Computed values

[PBEsol] Sc3CuGa5 (P-62m): energy of formation = -0.62 eV/atom
[r²SCAN] SrIrIn4 (Pmma): energy of formation = -0.48 eV/atom
[r²SCAN] V6CoPt (Pm-3): nearest neighbours (V–V) = 2.30 Å, nearest neighbours (V–Co) = 2.62 Å, nearest neighbours (V–Pt) = 2.65 Å
[BEEF-vdW] RePt8 (I4/mmm): lowest optical phonon at the zone centre (negative if imaginary) = 77.26 cm⁻¹
[r2SCAN+U] dichromium pentoxide (P212121): gap slope with pressure = 1.8 meV/GPa, calculated gap slope with log volume = -0.08 eV, calculated least direct gap slope with log volume = -0.55 eV, log moment slope with log volume = -0.01, hydrostatic bulk modulus = 45.9 GPa
[HISS] CaPdBN (P4/nmm), (100) surface, 9.3 Å film: surface electron affinity = 2.80 eV
[r²SCAN] CsInHgSe2 (Cmme): energy of formation = -0.55 eV/atom
[HSE06] Mg2Sc2Ag3 (R-3m), keeping the Mg2Sc2Pt3 lattice: calculated band gap = 0.00 eV
[r²SCAN] Mg2AuZn (P21/m): elastic constant (C44) = 35.9 GPa, elastic constant (C55) = 21.2 GPa, elastic constant (C66) = 45.4 GPa, elastic constant (C15) = 15.4 GPa, elastic constant (C25) = 5.5 GPa, elastic constant (C35) = 5.3 GPa
[r2SCAN+U] MnGe(BO3)2 (R-3), evaluated at temperature T = 600 K: lattice thermal conductivity within one 100 nm grain (a) = 5.7 W/(m K), lattice thermal conductivity within one 100 nm grain (b) = 5.7 W/(m K), lattice thermal conductivity within one 100 nm grain (c) = 3.2 W/(m K)
[HSE06] CaEu2UN4 (I4/mmm): calculated band gap = 0.00 eV
[r²SCAN] Ba2NdSbO6 (Fm-3m): highest NQR line (O) = 1.06 MHz
[r²SCAN] Cu3Au8Ga2 (P2/m): states at the Fermi level = 0.36 per eV per atom
[PBEsol] ordered Si0.3Ge0.7 (I-4m2): volume = 21.9 Å³/atom
[PBEsol] MgBe2Te3 (Cc): hole mass (harmonic mean over directions) = 0.358 m_e, shear modulus (Hill average) = 25.11 GPa, Young's modulus (Hill average) = 64.63 GPa, Poisson's ratio (Hill average) = 0.287, longitudinal speed of sound in a polycrystal = 4.261 km/s
[PBEsol+DMFT] gersdorffite (nickel sulfarsenide) (P213): largest lasting moment of a d shell in the paramagnet = 0.135 μB, largest instantaneous moment of a d shell = 1.055 μB
[HSE06] Zn3Te2Se (Cc), Te-site vacancy, Wyckoff site 4a, x = 0.39, y = 0.25, z = 0.64 (remark: further charges may be stable): transition level above valence band (+2/0) = 1.01 eV, transition level below conduction band (+2/0) = 1.21 eV
[r²SCAN] CrNi3P4 (Pm): states at the Fermi level = 0.35 per eV per atom
[r2SCAN+U] MgCoMnF6 (P-31c): other spins edge below the valence band top = 1.38 eV, other spins edge above the conduction band bottom = 0.82 eV
[r2SCAN+rVV10] SrAgScTe3 (P21/m): elastic constant (C11) = 48.0 GPa, elastic constant (C12) = 24.4 GPa, elastic constant (C13) = 37.2 GPa, elastic constant (C22) = 86.7 GPa, elastic constant (C23) = 31.6 GPa, elastic constant (C33) = 64.2 GPa
[r²SCAN] MgWRh2 (P4/mmm): bulk modulus = 180 GPa
[r2SCAN+rVV10] ordered Rb0.5Na0.5TlCl4 (I-4): volume = 28.8 Å³/atom
[r2SCAN with HSE06 band edges] α-FeSi2 contact to InGaP2(001) (remark: this method failed a lab check: a barrier's change between two contacts on one III–V crystal; this method failed a lab check: a barrier's change between two nitrides or other such compounds on Si or Ge): electron barrier = 0.96 eV, hole barrier = 0.77 eV
[r²SCAN] Na2NpTi2S6 (C2/m): calculated band gap with spin-orbit coupling = 0.00 eV